DFT results

compound	space group	functional	Bader volume averaged over Ca sites [Å^3]	Bader volume averaged over Zr sites [Å^3]	Bader volume averaged over P sites [Å^3]	Bader volume averaged over O sites [Å^3]
CaZr(PO4)2	C2/m	r2SCAN	12.7	10.1	2.8	16.1